Calculated properties

Within r2SCAN+U, triclinic HoCu₃CrTi₃O₁₂ in P1, No. 1 is found to have a ρ_calc of 5.73 g/cm³ and a decomposition energy (negative if stable) of 77 meV atom⁻¹.
tetragonal IrVO₄ in I4₁md, No. 109 was studied in r2SCAN+U, where its ρ_calc equals 8.28 g/cm³, its decomposition energy (negative if stable) equals 39 meV atom⁻¹ and its DOS at the Fermi level equals 0.10 per eV per atom.
triclinic CuAuAsP₃ in P1̄, No. 2 was studied in r2SCAN+rVV10, where its ρ_calc equals 6.66 g/cm³, its decomposition energy (negative if stable) equals 65 meV atom⁻¹ and its cohesive energy (E_coh) equals 3.67 eV per atom.
monoclinic Ba₄Sr₃Ca₂ in C2/m, No. 12 was studied in r²SCAN, where its ρ_calc equals 2.85 g/cm³.
Within r2SCAN+U, rhombohedral V₂Mo₂O₁₁ in R3̄m, No. 166 is found to have a ρ_calc of 3.70 g/cm³ and a decomposition energy (negative if stable) of 106 meV atom⁻¹.
Within r²SCAN, V2Pd in P4/nmm is found to have a ρ_calc of 8.324 g/cm³, an average nearest-neighbor distance ⟨d_NN⟩ of 2.573 angstrom, an a of 2.982 angstrom, a length of lattice vector c of 9.345 angstrom and a mean nearest-neighbour (NN) distance of vanadium for a coordination number of 14 of 2.762 angstrom.
amorphous 47.1Ta₂O₅–38.2TiO₂–14.7ZrO₂ (mol%) was studied in r2SCAN+rVV10 (remark: a learned potential made the glass), where its volumetric mass density equals 6.783 g/cm³, its Young's modulus of elasticity equals 113.194 GPa, its average cation coordination number equals 5.793, its mean nearest-neighbour bond distance equals 1.975 angstrom and its formation energy per atom (E_form) equals -3.151 eV per atom.
Sc2WC2 in P-3m1 was studied in r²SCAN, where its ρ_calc equals 7.16 g/cm³, its decomposition energy (negative if stable) equals 61 meV atom⁻¹, its cohesive energy (E_coh) equals 6.76 eV per atom and its DOS at the Fermi level equals 0.23 per eV per atom.